Computed values

According to r2SCAN+rVV10, half-Heusler VRuSb (space group #216) has an ω_max(Γ) without LO-TO splitting of 243 cm^-1, a frequency of the most intense Raman mode in the 120–400 cm⁻¹ range of 199 cm^-1, a Raman scattering efficiency of the strongest peak in the 120–400 cm⁻¹ range of 11261.7 10⁻⁹ per cm and steradian, a fraction of the full spectrum's integrated Raman intensity due to the strongest line from 120 to 400 cm⁻¹ of 94 % and a differential Raman cross-section per unit volume summed over all non-LO lines between 120 and 400 cm⁻¹ of 12000.6 10⁻⁹ per cm and steradian.